Simulation summary

We ran DFT (r2SCAN) on the H$_{\mathrm{i}}$–P$_{\mathrm{Si}}$ complex in orthorhombic Si$_{2}$N$_{2}$O in Cmc2$_{1}$, orthorhombic (remark: P_Si–H_i(+2) is lower with its parts further apart) and found that its metastable E(2+/+) - E$_{VBM}$ is 2.58 eV.